{"formula": "monoclinic ZnAg8Sc2", "sg": "C2/m", "xc": "r2SCAN meta-GGA", "Sc 3d PDOS at E_F (states/eV/Sc atom)": 0.89, "Ag 4d PDOS at E_F (states/eV/Ag atom)": 0.038, "Zn 3d PDOS at E_F (states/eV/Zn atom)": 0.004}
{"formula": "trigonal SnZr3CN", "sg": "P-3m1", "xc": "r2SCAN meta-GGA", "Zr 4d PDOS at E_F (states/eV/Zr atom)": 0.33, "Sn 5s PDOS at E_F (states/eV/Sn atom)": 0.015, "Sn 5p PDOS at E_F (states/eV/Sn atom)": 0.13, "C 2p PDOS at E_F (states/eV/C atom)": 0.044, "N 2p PDOS at E_F (states/eV/N atom)": 0.066}
{"formula": "triclinic ZnSb", "sg": "P-1", "xc": "r²SCAN+rVV10", "Zn 3d PDOS at E_F (states/eV/Zn atom)": 0.002, "Sb 5s PDOS at E_F (states/eV/Sb atom)": 0.013, "Sb 5p PDOS at E_F (states/eV/Sb atom)": 0.11}
{"formula": "tetragonal AlZnCu2S4", "sg": "I-42m", "xc": "r2SCAN meta-GGA", "Cu 3d PDOS at E_F (states/eV/Cu atom)": 0.92, "Zn 3d PDOS at E_F (states/eV/Zn atom)": 0.027, "Al 3p PDOS at E_F (states/eV/Al atom)": 0.031, "S 3p PDOS at E_F (states/eV/S atom)": 0.53}
{"formula": "tetragonal Al6PtLa", "sg": "P4/mmm", "xc": "r2SCAN meta-GGA", "La 5d PDOS at E_F (states/eV/La atom)": 0.28, "La 4f PDOS at E_F (states/eV/La atom)": 0.13, "Pt 5d PDOS at E_F (states/eV/Pt atom)": 0.047, "Al 3p PDOS at E_F (states/eV/Al atom)": 0.17}
{"formula": "tetragonal AlGa4Mg5", "sg": "P4/mmm", "xc": "r2SCAN meta-GGA", "Ga 4s PDOS at E_F (states/eV/Ga atom)": 0.082, "Ga 4p PDOS at E_F (states/eV/Ga atom)": 0.43, "Al 3p PDOS at E_F (states/eV/Al atom)": 0.41}
{"formula": "MgAgInGa", "sg": "R3m", "xc": "r2SCAN meta-GGA", "Ag 4d PDOS at E_F (states/eV/Ag atom)": 0.049, "In 5s PDOS at E_F (states/eV/In atom)": 0.12, "In 5p PDOS at E_F (states/eV/In atom)": 0.25, "Ga 4s PDOS at E_F (states/eV/Ga atom)": 0.055, "Ga 4p PDOS at E_F (states/eV/Ga atom)": 0.37}
{"formula": "orthorhombic ZrHf2As", "sg": "Cmcm", "xc": "r2SCAN meta-GGA", "Hf 5d PDOS at E_F (states/eV/Hf atom)": 0.69, "Zr 4d PDOS at E_F (states/eV/Zr atom)": 0.64, "As 4s PDOS at E_F (states/eV/As atom)": 0.017, "As 4p PDOS at E_F (states/eV/As atom)": 0.047}
{"formula": "TaMoFe4", "sg": "F-43m", "xc": "r2SCAN meta-GGA", "Ta 5d PDOS at E_F (states/eV/Ta atom)": 0.43, "Mo 4d PDOS at E_F (states/eV/Mo atom)": 0.77, "Fe 3d PDOS at E_F (states/eV/Fe atom)": 0.47}
{"formula": "Ba8PdAs2", "sg": "C2/m", "xc": "r2SCAN meta-GGA", "Ba 5d PDOS at E_F (states/eV/Ba atom)": 0.70, "Pd 4d PDOS at E_F (states/eV/Pd atom)": 0.041, "As 4s PDOS at E_F (states/eV/As atom)": 0.016, "As 4p PDOS at E_F (states/eV/As atom)": 0.19}
{"formula": "rhombohedral Zn2Mg7Ba3", "sg": "R-3m", "xc": "r2SCAN meta-GGA", "Ba 5d PDOS at E_F (states/eV/Ba atom)": 1.31, "Zn 3d PDOS at E_F (states/eV/Zn atom)": 0.005}
{"formula": "rhombohedral CuSbSe2", "sg": "R3m", "xc": "r²SCAN+rVV10", "Cu 3d PDOS at E_F (states/eV/Cu atom)": 0.16, "Sb 5s PDOS at E_F (states/eV/Sb atom)": 0.008, "Sb 5p PDOS at E_F (states/eV/Sb atom)": 0.22, "Se 4p PDOS at E_F (states/eV/Se atom)": 0.28}
{"formula": "orthorhombic ZnRh2Y2", "sg": "Immm", "xc": "r2SCAN meta-GGA", "Y 4d PDOS at E_F (states/eV/Y atom)": 0.55, "Rh 4d PDOS at E_F (states/eV/Rh atom)": 0.30, "Zn 3d PDOS at E_F (states/eV/Zn atom)": 0.012}
{"formula": "tetragonal Ga4IrRh3Y2", "sg": "P-4m2", "xc": "r2SCAN meta-GGA", "Y 4d PDOS at E_F (states/eV/Y atom)": 0.55, "Rh 4d PDOS at E_F (states/eV/Rh atom)": 0.39, "Ir 5d PDOS at E_F (states/eV/Ir atom)": 0.22, "Ga 4s PDOS at E_F (states/eV/Ga atom)": 0.043, "Ga 4p PDOS at E_F (states/eV/Ga atom)": 0.35}
{"formula": "CaMg6Ag6", "sg": "Immm", "xc": "r2SCAN meta-GGA", "Ca 3d PDOS at E_F (states/eV/Ca atom)": 0.67, "Ag 4d PDOS at E_F (states/eV/Ag atom)": 0.033}
{"formula": "monoclinic Sn5In4", "sg": "C2/m", "xc": "r2SCAN meta-GGA", "In 5s PDOS at E_F (states/eV/In atom)": 0.088, "In 5p PDOS at E_F (states/eV/In atom)": 0.32, "Sn 5s PDOS at E_F (states/eV/Sn atom)": 0.055, "Sn 5p PDOS at E_F (states/eV/Sn atom)": 0.34}
{"formula": "FeCr3(PO4)6", "sg": "P1", "xc": "r²SCAN+U", "Fe 3d PDOS at E_F (states/eV/Fe atom)": 0.12, "Cr 3d PDOS at E_F (states/eV/Cr atom)": 0.58, "P 3p PDOS at E_F (states/eV/P atom)": 0.008, "O 2p PDOS at E_F (states/eV/O atom)": 0.21}
{"formula": "hexagonal GaCoMn4N2", "sg": "P-6m2", "xc": "r2SCAN meta-GGA", "Mn 3d PDOS at E_F (states/eV/Mn atom)": 0.49, "Co 3d PDOS at E_F (states/eV/Co atom)": 0.44, "Ga 4s PDOS at E_F (states/eV/Ga atom)": 0.12, "Ga 4p PDOS at E_F (states/eV/Ga atom)": 0.27, "N 2p PDOS at E_F (states/eV/N atom)": 0.18}
{"formula": "Fe4RhIr3", "sg": "Pmmm", "xc": "r2SCAN meta-GGA", "Fe 3d PDOS at E_F (states/eV/Fe atom)": 0.20, "Rh 4d PDOS at E_F (states/eV/Rh atom)": 0.50, "Ir 5d PDOS at E_F (states/eV/Ir atom)": 0.19}
{"formula": "rhombohedral NiSrGe2", "sg": "R-3m", "xc": "r2SCAN meta-GGA", "Sr 4d PDOS at E_F (states/eV/Sr atom)": 0.33, "Ni 3d PDOS at E_F (states/eV/Ni atom)": 0.29, "Ge 4s PDOS at E_F (states/eV/Ge atom)": 0.015, "Ge 4p PDOS at E_F (states/eV/Ge atom)": 0.25}
{"formula": "tetragonal RhCo4", "sg": "I4/m", "xc": "r2SCAN meta-GGA", "Co 3d PDOS at E_F (states/eV/Co atom)": 0.67, "Rh 4d PDOS at E_F (states/eV/Rh atom)": 0.59}
{"formula": "cubic SnInPt", "sg": "F-43m", "xc": "r2SCAN meta-GGA", "Pt 5d PDOS at E_F (states/eV/Pt atom)": 0.14, "In 5s PDOS at E_F (states/eV/In atom)": 0.046, "In 5p PDOS at E_F (states/eV/In atom)": 0.24, "Sn 5s PDOS at E_F (states/eV/Sn atom)": 0.041, "Sn 5p PDOS at E_F (states/eV/Sn atom)": 0.36}
{"formula": "Sr4NiGa3", "sg": "Pmm2", "xc": "r2SCAN meta-GGA", "Sr 4d PDOS at E_F (states/eV/Sr atom)": 0.52, "Ni 3d PDOS at E_F (states/eV/Ni atom)": 0.64, "Ga 4s PDOS at E_F (states/eV/Ga atom)": 0.023, "Ga 4p PDOS at E_F (states/eV/Ga atom)": 0.90}
{"formula": "Mg4Pt2InSi", "sg": "P-6m2", "xc": "r2SCAN meta-GGA", "Pt 5d PDOS at E_F (states/eV/Pt atom)": 0.10, "In 5s PDOS at E_F (states/eV/In atom)": 0.043, "In 5p PDOS at E_F (states/eV/In atom)": 0.33, "Si 3p PDOS at E_F (states/eV/Si atom)": 0.26}
{"formula": "Ta5NbIr2", "sg": "P-4m2", "xc": "r2SCAN meta-GGA", "Ta 5d PDOS at E_F (states/eV/Ta atom)": 0.30, "Nb 4d PDOS at E_F (states/eV/Nb atom)": 0.39, "Ir 5d PDOS at E_F (states/eV/Ir atom)": 0.22}
{"formula": "monoclinic La6Ge2AsS3", "sg": "C2/m", "xc": "r²SCAN+rVV10", "S 3p PDOS at E_F (states/eV/S atom)": 0.037}
{"formula": "monoclinic ReO2", "sg": "P2_1/c", "xc": "r2SCAN meta-GGA", "Re 5d PDOS at E_F (states/eV/Re atom)": 0.22, "O 2p PDOS at E_F (states/eV/O atom)": 0.025}
{"formula": "orthorhombic BiSnLa4O", "sg": "Cmcm", "xc": "r²SCAN+rVV10", "La 5d PDOS at E_F (states/eV/La atom)": 0.76, "La 4f PDOS at E_F (states/eV/La atom)": 0.084, "Sn 5s PDOS at E_F (states/eV/Sn atom)": 0.008, "Sn 5p PDOS at E_F (states/eV/Sn atom)": 0.22, "Bi 6s PDOS at E_F (states/eV/Bi atom)": 0.004, "Bi 6p PDOS at E_F (states/eV/Bi atom)": 0.087}
{"formula": "Mg6PtGa", "sg": "I4/mmm", "xc": "r2SCAN meta-GGA", "Pt 5d PDOS at E_F (states/eV/Pt atom)": 0.16, "Ga 4s PDOS at E_F (states/eV/Ga atom)": 0.10, "Ga 4p PDOS at E_F (states/eV/Ga atom)": 0.45}
{"formula": "monoclinic Al4Ga3Ta2", "sg": "C2/m", "xc": "r2SCAN meta-GGA", "Ta 5d PDOS at E_F (states/eV/Ta atom)": 0.72, "Ga 4s PDOS at E_F (states/eV/Ga atom)": 0.032, "Ga 4p PDOS at E_F (states/eV/Ga atom)": 0.18, "Al 3p PDOS at E_F (states/eV/Al atom)": 0.14}
{"formula": "monoclinic Au2BaAs2", "sg": "C2/m", "xc": "r2SCAN meta-GGA", "Ba 5d PDOS at E_F (states/eV/Ba atom)": 0.12, "Au 5d PDOS at E_F (states/eV/Au atom)": 0.050, "As 4s PDOS at E_F (states/eV/As atom)": 0.029, "As 4p PDOS at E_F (states/eV/As atom)": 0.23}
{"formula": "cubic Ni5Sc", "sg": "F-43m", "xc": "r2SCAN meta-GGA", "Sc 3d PDOS at E_F (states/eV/Sc atom)": 0.45, "Ni 3d PDOS at E_F (states/eV/Ni atom)": 1.05}